DFT results

Calculations on Li3TeH (Pm-3m) with r2SCAN-L yield a conventional cell volume of 70.92 Å³, a number of atoms in the cell of 5 and a volume per atom of 14.18 Å³. Calculations on Co2CuS4 (Fd-3m) with DFT-PBE yield a volume of the conventional unit cell (Z = 8) of 851.8 Å³ and a volume per atom of 15.21 Å³. Calculations on MgNaKTe2 (I-4m2) with DFT-PBEsol yield a volume of the unit cell of 330.0 Å³ and a number of atoms in the cell of 10. Calculations on PbLi2TeO6 (R3) with DFT (LDA) yield a unit cell volume (hexagonal axes) of 317.0 Å³ and a number of formula units Z of 3. With DFT (r2SCAN), we obtain for IrZrLiSi (F-43m) a volume of the unit cell (Z = 4) of 236.4 Å³. With DFT (r2SCAN), we obtain for W3Mg2O8 (Cm) a volume of the unit cell of 290.2 Å³ and a number of formula units Z of 2. With DFT (r2SCAN), we obtain for Ti2ZrPb3O9 (Cm) a volume of the unit cell of 404.1 Å³ and a number of formula units Z of 2. Calculations on Co2Ag3Ti3 (R-3m) with DFT-PBEsol yield a cell volume (hexagonal axes, Z = 3) of 349.5 Å³. Calculations on AlSb (F-43m) with MACE-MPA-0 (machine-learned potential) yield a unit-cell volume of 239.3 Å³ and a number of atoms in the cell of 8. With DFT (r2SCAN), we obtain for Be24C9N4 (I4/m) a cell volume V of 506.2 Å³ and a number of atoms in the cell of 74. With DFT-PBE, we obtain for K (Im-3m) a cell volume V (2 atoms) of 146.1 Å³. With DFT (r2SCAN), we obtain for Ba11As4Se5 (Cc) a volume of the conventional unit cell of 2918 Å³ and a number of atoms in the cell of 80.